According to r2SCAN meta-GGA, monoclinic ordered CaInI1.5Cl1.5 [Cm, monoclinic] has a volume of 35 Å³/atom.
At the r2SCAN+rVV10 level, rhombohedral Br2OPa [R3m, rhombohedral] shows a volume of 24 Å³/atom.